DFT results

Compound; Space group; Functional; Result
Au5Sb; P-62m, hexagonal; r2SCAN meta-GGA; "energy above hull 83 meV/atom; cohesive energy 3.21 eV/atom; states at Fermi level 0.27 per eV per atom; unenhanced Sommerfeld coefficient 3.90 mJ/(mol K²); density 16.32 g/cm³; formation energy with spin-orbit coupling 0.081 eV/atom"
Sc2FeSn6; Cmmm; r2SCAN meta-GGA; "energy above hull 68 meV/atom; cohesive energy 3.84 eV/atom; states at Fermi level 0.35 per eV per atom; unenhanced Sommerfeld coefficient 7.47 mJ/(mol K²); density 6.90 g/cm³; formation energy with spin-orbit coupling -0.247 eV/atom"
Mg5Pd4Al4; I4/m, tetragonal; r2SCAN meta-GGA; "energy above hull 62 meV/atom; cohesive energy 3.59 eV/atom; states at Fermi level 0.22 per eV per atom; unenhanced Sommerfeld coefficient 6.8 mJ/(mol K²); density 4.86 g/cm³"
Ca2NiRh3Ga4; P-4m2, tetragonal; r2SCAN meta-GGA; "energy above hull 29 meV/atom; cohesive energy 4.33 eV/atom; states at Fermi level 0.37 per eV per atom; unenhanced Sommerfeld coefficient 8.8 mJ/(mol K²); density 6.85 g/cm³"
NbMoIrPt; Pmmm; r2SCAN meta-GGA; "energy above hull 15 meV/atom; cohesive energy 6.74 eV/atom; states at Fermi level 0.47 per eV per atom; unenhanced Sommerfeld coefficient 4.48 mJ/(mol K²); density 15.52 g/cm³; formation energy with spin-orbit coupling -0.522 eV/atom"
LaAg8Ga4; I4/mmm, tetragonal; r2SCAN meta-GGA; "energy above hull 55 meV/atom; cohesive energy 3.11 eV/atom; states at Fermi level 0.33 per eV per atom; unenhanced Sommerfeld coefficient 10.3 mJ/(mol K²); density 9.02 g/cm³"
CaPt2As2; P4/nmm, tetragonal; r2SCAN meta-GGA; "energy above hull 129 meV/atom; cohesive energy 4.62 eV/atom; states at Fermi level 0.52 per eV per atom; unenhanced Sommerfeld coefficient 6.15 mJ/(mol K²); density 10 g/cm³; formation energy with spin-orbit coupling -0.763 eV/atom"
La11Ni4Ge6; C2/m, monoclinic; r2SCAN meta-GGA; "energy above hull 0.0 meV/atom; cohesive energy 4.80 eV/atom; states at Fermi level 0.52 per eV per atom; unenhanced Sommerfeld coefficient 25.6 mJ/(mol K²); density 6.58 g/cm³"
Ni2Rh6Zn; C2/c, monoclinic; r2SCAN meta-GGA; "energy above hull 60 meV/atom; cohesive energy 4.86 eV/atom; states at Fermi level 1.25 per eV per atom; unenhanced Sommerfeld coefficient 26.46 mJ/(mol K²); density 11.23 g/cm³"
BiSb2Te4; R-3m, rhombohedral; r2SCAN+rVV10; "energy above hull 78 meV/atom; cohesive energy 2.69 eV/atom; states at Fermi level 0.49 per eV per atom; unenhanced Sommerfeld coefficient 8.12 mJ/(mol K²); density 6.96 g/cm³; formation energy with spin-orbit coupling -0.096 eV/atom"
FeCu3Al6; P3m1; r2SCAN meta-GGA; "energy above hull 19 meV/atom; cohesive energy 4.02 eV/atom; states at Fermi level 0.25 per eV per atom; unenhanced Sommerfeld coefficient 5.9 mJ/(mol K²); density 4.72 g/cm³"
MgGa9Al2; P4/mmm, tetragonal; r2SCAN meta-GGA; "energy above hull 112 meV/atom; cohesive energy 2.80 eV/atom; states at Fermi level 0.37 per eV per atom; unenhanced Sommerfeld coefficient 10.4 mJ/(mol K²); density 5.61 g/cm³"